Computed values

Calculations on tetragonal LaAu2Ge2 (I4/mmm, No. 139) with WC yield a conventional cell volume (10 atoms) of 206.2 Å³ and a volume per atom of 20.62 Å³.

Calculations on rhombohedral ZnSnO3 (zinc metastannate) (R32, No. 155) with GGA-PBE yield a conventional cell volume (hexagonal axes) of 357.0 Å³ and a number of atoms in the cell of 30.

Calculations on hexagonal WMoGe2 (P-6m2, No. 187) with PET-OMAD-S (machine-learned potential) yield a conventional cell volume (4 atoms) of 62.12 Å³.

With GGA-PBEsol, we obtain for orthorhombic Ba2CaZnO4 (Cmmm, No. 65) a conventional cell volume of 274.0 Å³, a number of formula units Z of 2 and a volume per atom of 17.13 Å³.

With r²SCAN+rVV10, we obtain for VO2F (P21/c) a conventional cell volume (Z = 4) of 213.3 Å³.

With SevenNet-0 (machine-learned potential), we obtain for SrCuSeF (P4/nmm) a conventional cell volume (8 atoms) of 149.0 Å³.

Calculations on vacancy-ordered double perovskite rubidium hexachlorozirconate (Fm-3m, No. 225) with r²SCAN+rVV10 yield a conventional cell volume of 1016 Å³ and a number of atoms in the cell of 36.

With r²SCAN, we obtain for orthorhombic VNi5 (Cmmm, No. 65) a conventional cell volume of 128.8 Å³ and a number of formula units Z of 2.

Calculations on tetragonal CaScTaIr2 (I-4m2, No. 119) with PET-MAD-S 1.6 (machine-learned potential) yield a conventional cell volume (Z = 2) of 209.7 Å³.

With HISS, we obtain for tetragonal La2NiInC (P4/mmm, No. 123) a conventional cell volume (Z = 1) of 112.8 Å³.

Calculations on rhombohedral Al2GaB6 (R-3m, No. 166) with r²SCAN+D4 yield a conventional cell volume (hexagonal axes) of 234.2 Å³, a number of atoms in the cell of 27 and a volume per atom of 8.673 Å³.

Calculations on L10 VIr (P4/mmm, No. 123) with HSE yield a conventional cell volume of 26.88 Å³ and a number of atoms in the cell of 2.